Simulation summary

With r²SCAN, we obtain for Pr₃TiSb₅ in P6₃/mcm an intrinsic resistivity at 300 K of 54.0 μΩ·cm.